- Y2ZnGa2 (P4/mbm): r²SCAN volume of the unit cell (Z = 2) 215.1 Å³
- TlBiSe2 (R-3m): GGA-PBEsol volume of the unit cell (hexagonal axes) 345.5 Å³, number of formula units Z 3